First-principles data

According to r2SCAN-L, L12 CdPt3 has a conventional cell volume (4 atoms) of 66.10 Å³.
According to r2SCAN+rVV10, triclinic GaCuBa (P-1, No. 2) has a conventional cell volume of 175.7 Å³ and a number of atoms in the cell of 6.
According to PET-MAD-S 1.6 (machine-learned potential), hexagonal Be2K2AsP (P-6m2, No. 187) has a conventional cell volume (6 atoms) of 130.1 Å³ and a volume per atom of 21.68 Å³.
At the r2SCAN level, hexagonal CdAgZr (P63/mmc, No. 194) shows a conventional cell volume of 117.6 Å³ and a number of atoms in the cell of 6.